Formula, Symmetry, Theory, Remark, Magnetic moment per formula unit [μB]
ThNi5, P6/mmm, DFT-LDA, -, 0.64
CsRbIrCl4Br2, I-4m2, MS-PBEl, another spin order may be lower, 1.00
AgMnTi2F11, C2/m, PBE+U, another spin order may be lower, 5.00
LaVN2, I-42d, r2SCAN meta-GGA, the magnetic order is undecided, 1.18